Computed values

Formula & Space group & Functional & Result \\
\hline
SiGe₇ & #25 & optB88-vdW & unit-cell volume (8 atoms) 191.5 Å³ \\
BaZrF₆ (barium hexafluorozirconate) & #67 & r2SCAN+rVV10 & unit-cell volume 467.8 Å³; number of formula units Z 4 \\
BaCoO3 & Cmc21 & r2SCAN+U & unit-cell volume 340.2 Å³; number of formula units Z 4; volume per atom 17.01 Å³ \\
Bi₂InSb₃Te₉ & #8 & PET-OMAD-S+D3(BJ) (machine-learned potential) & unit-cell volume 900.5 Å³; number of atoms in the cell 30 \\